When Na6CS in P-6m2 is calculated with PET-MAD-S 1.6 (machine-learned potential), the cell volume is 167.7 Å³ and the number of atoms in the cell is 8.